| compound | space group | functional | remark | result |
|---|---|---|---|---|
| CsNaTe | P4/nmm | r2SCAN meta-GGA | - | total magnetic moment per formula unit 0.00 μB |
| CoRuCu4 | P4/mmm | AM05 | another spin order may be lower | net moment m per formula unit 2.85 μ_B |
| tungsten oxytrichloride (WOCl3) | Imm2, No. 44 | r²SCAN+D4 | - | magnetic moment per formula unit 0.00 μB |
| Na3BaNbO5 | C2/m, No. 12 | r²SCAN+rVV10 | - | magnetic moment per formula unit 0.00 μB |
| K3Cu2CrCl9 | P-3m1, No. 164 | r²SCAN+U | - | net moment per formula unit 4.00 μB |
| Cr6AlSi | P4/mmm, No. 123 | WC | doubtful; another spin order may be lower | total spin moment per formula unit 4.92 μB |
| samarium disulfide (SmS2) | P21/c, No. 14 | rVV10 | other calculations of this phase find no net moment | net moment 5.17 μB/formula unit |
| VAuAl | Cmcm, No. 63 | r²SCAN+D3(BJ)-ATM | another spin order may be lower | magnetic moment per formula unit 2.58 μB |
| FeOsO4 | I41md | r²SCAN+U | - | total spin moment 0.00 μB per formula unit |
| V2IrPd5 | Amm2, No. 38 | r2SCAN meta-GGA | - | total magnetic moment 0.00 μB/formula unit |
| Ti3NbAs5 | R3m, No. 160 | r²SCAN+rVV10 | - | magnetic moment per formula unit 0.00 μB |
| CdZn3Se4 | P-43m, No. 215 | HSE06 hybrid DFT | - | total magnetic moment per formula unit 0.00 μB |